Computed values

crystal & space group & method & result \\
\hline
Mo$_{5}$Ta & P2/m & r²SCAN+SOC & volume of the unit cell (6 atoms) 95.84 Å³ \\
Zr2MoTc3 & Cmcm & r²SCAN & volume of the unit cell (Z = 4) 415.9 Å³ \\